Simulation summary

According to r2SCAN+rVV10, a (110)-oriented monoclinic As2SeS2 surface (space group P2_1/c, monoclinic) (terminated by half a plane of S, with As, half a plane of S, As, S, As, half a plane of S and Se beneath, from the bulk band edges) has a surface ionization energy of 5.7 eV. At the r2SCAN level, tetragonal yttrium nickel arsenide (YNiAs2) (space group P4/nmm, tetragonal) shows a band centre from the Fermi level (filled shells, As 4p) of -3.70 eV. According to r2SCAN, orthorhombic Mo-Ir compound Mo3Ir5 (space group Amm2, orthorhombic) has a bulk modulus of 348 GPa. At the r2SCAN level, tetragonal strontium aluminum germanide (SrAl2Ge2) (space group I4/mmm, tetragonal) shows a colour CIELAB (L*) of 75, a colour CIELAB (a*) of -1, a colour CIELAB (b*) of -5 and a colour CIELAB (C*) of 5. According to r2SCAN+rVV10 with HSE06 band edges, a tin-on-indium substitution in tetragonal copper indium aluminum telluride (Cu2InAlTe4) (space group I-4, tetragonal) (at the chemical potential limit most favorable to the defect) has a formation energy with Fermi level in mid gap of 0.74 eV. At the r2SCAN level, monoclinic barium magnesium gallium phosphide (Ba2MgGa2P4) (space group C2/m, monoclinic) shows an elastic constant (C11) of 77.4 GPa, an elastic constant (C12) of 24.1 GPa, an elastic constant (C13) of 32.1 GPa, an elastic constant (C22) of 130 GPa, an elastic constant (C23) of 29.1 GPa and an elastic constant (C33) of 112 GPa. According to HSE06, MgHF (space group Cmmm) has a volume of 11 Å³/atom. At the r2SCAN level, hexagonal hafnium silver aluminum nitride (Hf4Ag2AlN2) (space group P6_3/mmc, hexagonal) shows a volume of 16 Å³/atom.